Computed values

| Compound | Symmetry | Method | L* value | a* coordinate in CIELAB color space | b* value | CIE 1976 a,b chroma |
|---|---|---|---|---|---|---|
| Ca-Al-Sn compound Ca₂Al₃Sn | R-3m | r²SCAN | 81 | 2 | 3 | 3 |
| Mg4Bi3 | I-43d | r²SCAN+rVV10 | 78 | 2 | -2 | 3 |
| GeAs | R-3m | r²SCAN+rVV10 | 69 | 2 | -5 | 5 |
| CaPt3In2 | P6/mmm | r²SCAN | 85 | -5 | 11 | 12 |
| Mg₆In₂N (magnesium indium nitride) | P4/mmm | r²SCAN | 85 | -4 | 1 | 4 |
| V₂S (vanadium sulfide) | P4/nmm | r²SCAN+rVV10 | 76 | -1 | 2 | 2 |
| Zr-Nb-Au compound Zr₂NbAu | P4/mmm | r²SCAN | 80 | 1 | 4 | 4 |
| Hf₂ZrN (hafnium zirconium nitride) | Pnna | r²SCAN | 76 | 1 | 1 | 2 |
| Tm3Ni6Ga2 | Im-3m | r²SCAN | 85 | -2 | 10 | 11 |
| Ti2Au3Zn3 | R3m | r²SCAN | 69 | 5 | -4 | 6 |
| BaCaCuSi₃ (barium calcium copper silicide) | Fmmm | r²SCAN | 69 | -2 | -2 | 3 |
| Ba-Pt-In compound BaPt₂In₂ | C2/c | r²SCAN | 77 | 3 | 13 | 13 |
| ScHf5 | P-62m | r²SCAN | 79 | -6 | 1 | 6 |
| Sc5Pd4Ge6 | Immm | r²SCAN | 76 | 0.00 | 2 | 3 |
| Y-Pt-Zn compound Y₂Pt₂Zn | Immm | r²SCAN | 78 | 0.00 | 15 | 15 |
| La-Pd compound LaPd₂ | P6/mmm | r²SCAN | 78 | -5 | 1 | 5 |
| Y5Mg4Al4 | I4/m | r²SCAN | 77 | 1 | 1 | 2 |
| Sr₂IrN₂ (strontium iridium nitride) | I4/mmm | r²SCAN | 59 | 2 | -17 | 17 |
| Nb-Mn-Fe-Sn compound NbMnFeSn | F-43m | r²SCAN | 75 | 5 | -2 | 6 |
| Ba-Pt-Au-Ga compound Ba₂PtAu₃Ga₄ | P-4m2 | r²SCAN | 86 | -2 | 9 | 10 |
| La2CoZnIn | P4/mmm | r²SCAN | 78 | 3 | 0.00 | 3 |
| Y-Rh-Ga-Al compound YRhGaAl₄ | P4/mmm | r²SCAN | 77 | 1 | -1 | 2 |
| Y₂NiP₂ (yttrium nickel phosphide) | P6₃/mmc | r²SCAN | 70 | -3 | 7 | 8 |
| Ca2Pt2Cd | Immm | r²SCAN | 73 | -3 | 3 | 4 |